Simulation summary

| crystal | symmetry | case | method | remark | E_vac − E_F [eV] | lab value |
|---|---|---|---|---|---|---|
| MoIr | P4/mmm | (110) surface, 3.9 Å film | r2SCAN+SOC | - | 4.58 | - |
| Ti3Te2 | I4/mmm | sheet, 3 layers | r2SCAN+rVV10 | - | 4.20 | - |
| ordered Sn0.5Ge0.5 (0 0 1) surface | Pmma | - | r2SCAN meta-GGA | - | 4.36 | - |
| Th4Ir7Cu (11-26) surface | R-3m | - | r2SCAN meta-GGA | - | 3.25 | - |
| Ti5S8 | C2/m | (11-1) surface, ending in 2 S over 2 Ti | r2SCAN meta-GGA | - | 4.76 | - |
| LaRu2P2 (1 0 1) surface | I4/mmm | 3.8 Å thick layer | r2SCAN meta-GGA | - | 4.40 | - |
| LuPtP (11-20) surface | P-6m2 | 10.1 Å thick layer | r2SCAN+SOC | - | 4.26 | - |
| Ba4Nb25O40 | P2/m | (100) surface | r2SCAN meta-GGA | - | 2.98 | - |
| MnCoB (0 0 1) surface | Pnma | - | r2SCAN meta-GGA | - | 4.32 | - |
| MnFeCoNi | P3m1 | (11-20) surface, 7.3 Å film | DFT (PBEsol) | doubtful: the cells may differ in a second way, such as a distortion that only some of them made, so their differences needn't come from the stated change | 4.30 | - |
| BaGaN (0 0 1) surface | C2/m | terminated by half a layer of Ba over 2 Ga | r2SCAN meta-GGA | - | 1.83 | - |
| RuAl2 (1 0 0) surface | Fddd | 3.5 Å thick layer | HSE12 | doubtful | 3.69 | - |
| Ta3As (0 0 1) surface | C2/c | terminated by Ta over Ta and Ta | r2SCAN meta-GGA | - | 3.65 | - |
| NiCu4Al5 | P4/mmm | (101) surface, 8.7 Å film | mBEEF | - | 4.51 | - |
| WPtSe2Te2 | - | nanosheet | optB86b-vdW | doubtful | 4.75 | - |
| ordered ScTe0.8Se0.2 (0 0 1) surface | C2/m | - | r2SCAN meta-GGA | - | 2.88 | - |
| half-Heusler ScAuSn | F-43m | (110) surface, ending in ScAuSn over ScAuSn | r2SCAN meta-GGA | - | 4.15 | - |
| LaNiIn4 (1 0 0) surface | Cmcm | terminated by LaNiIn4 over LaNiIn4 | r2SCAN meta-GGA | - | 3.95 | - |
| TiAuAl2 (1 0 1) surface | P4/mmm | - | r2SCAN meta-GGA | - | 4.27 | - |
| SrRuO3 (0 0 1) surface | I4/mcm | terminated by RuO2 over SrO | r2SCAN meta-GGA | - | 5.14 | SrRuO3 (perovskite, Pnma): work function 5.2 eV |
| NbSn2 | I4/mmm | (001) surface, 9.3 Å film | r2SCAN meta-GGA | - | 4.01 | - |
| HfCuSi2 (1 0 2) surface | P4/nmm | - | DFT (PBEsol) | - | 4.48 | - |
| Pd8InSn2 (0 0 1) surface | Immm | 6.1 Å thick layer | HSE06 hybrid DFT | - | 4.90 | - |